First-principles data

At the r2SCAN meta-GGA level, barium strontium germanide (BaSrGe3) (space group Cmcm, No. 63) shows an interband contribution to ε2 at 0.5 eV of 15, an interband contribution to ε2 at 0.75 eV of 18, an interband contribution to ε2 at 1 eV of 16, an interband contribution to ε2 at 1.25 eV of 13, an interband contribution to ε2 at 1.5 eV of 15 and an interband contribution to ε2 at 2 eV of 10. At the r2SCAN+rVV10 with HSE06 band edges level, Se on Si's site in SiSe2 (space group P21/c) (site 4e at 0.34 0.15 0.72) shows a (1−/2−) thermodynamic transition level above the valence band edge of 2.52 eV and a (1−/2−) thermodynamic transition level below the conduction band edge of 0.57 eV. At the r2SCAN meta-GGA level, BaIr2Al3 intermetallic (space group Cmcm, No. 63) shows a (ρλ)_max (worst transport axis) of 27.2 ×10⁻¹⁶ Ω m². At the r2SCAN meta-GGA level, MnPt3Ni12 (space group P4/mmm) shows a second-order elastic constant C13 of 168.0 GPa, a second-order elastic constant C33 of 292.6 GPa, a second-order elastic constant C44 of 125.0 GPa, a largest local magnetic moment (spin contribution) of 3.695 Bohr magnetons, a Voigt-Reuss-Hill Poisson ratio ν_VRH of 0.302 and an isotropic aggregate VP of 5.360 km/s. According to r2SCAN meta-GGA, melt-quenched amorphous Si₀.₉₁B₀.₀₉O₀.₆₉N₀.₈₄₃ (remark: a learned potential made the glass) has a total dielectric constant (electronic + ionic) of 6.256. According to r2SCAN+rVV10, ordered Rb0.5Na0.5AgSe (space group P-3m1, No. 164) has a CBM effective mass of 0.10 m_e. According to r2SCAN meta-GGA, Pd9Al2Bi intermetallic (space group P4/mmm, No. 123) has an interband contribution to ε2 at 3 eV of 13 and an interband contribution to ε2 at 5 eV of 5.3. At the r2SCAN meta-GGA level, yttrium scandium selenide (YSc2Se) (space group Cmcm, No. 63) shows a bulk modulus of 69 GPa. According to r2SCAN+rVV10 with HSE06 band edges, a v_V center in Ag3 S1 Se3 V1 (space group R3m, No. 160) has a no. of unpaired e⁻ (charge +1) of 0.00, a no. of unpaired e⁻ (charge -1) of 0.00, a no. of unpaired e⁻ (charge -2) of 1, a no. of unpaired e⁻ (charge -3) of 0.00 and a no. of unpaired e⁻ (charge -4) of 1. According to DFT (PBEsol), sodium lithium sulfide (NaLiS) (space group P4_2/mmc, No. 131) has a lowest zone-center optical phonon frequency (negative if imaginary) of 111.6 cm^-1, an orientationally averaged electronic relative permittivity εr,∞ of 3.700, a directionally averaged long-wavelength refractive index of 1.923 and an optical anisotropy Δn (ne − no) of 0.001. At the r2SCAN meta-GGA level, ordered Hf0.5Ti0.5Pd (space group P4/mmm, No. 123) shows an ε′(633 nm) of -9.0 and an imaginary part of the relative permittivity at 633 nm of 14. According to r2SCAN+rVV10, a Fm-3m Pt(111)/Pnma SnSe(100) junction (remark: this method failed a lab check: work of separation) has an ideal work of separation of 1.58 J m⁻². At the r2SCAN meta-GGA level, MgRhSi (space group Pnma) shows an elastic stiffness constant C11 of 211 GPa, an elastic stiffness constant C12 of 70.3 GPa, an elastic stiffness constant C13 of 93.5 GPa, an elastic stiffness constant C22 of 233 GPa, an elastic stiffness constant C23 of 122 GPa and an elastic stiffness constant C33 of 237 GPa. At the r2SCAN meta-GGA level, NiRh2Ir8 (space group C2/m) shows an electronic density of states at the Fermi level N(EF) of 0.99 per eV per atom. According to SG4, rubidium hexafluorotantalate(V) (RbTaF6) (space group Fm-3m, No. 225) (uniaxially strained by +2% along [001], zero transverse strain) has a lowest zone-center optical phonon frequency (negative if imaginary) of 20.20 cm^-1, an orientationally averaged electronic relative permittivity εr,∞ of 1.672, a directionally averaged long-wavelength refractive index of 1.293 and an optical anisotropy Δn (ne − no) of -0.003. According to r2SCAN meta-GGA, barium gold gallium germanide (Ba2AuGa4Ge3) (space group P-4m2, No. 115) has a Fermi-level density of states g(EF) in the presence of SOC of 0.34 per eV per atom.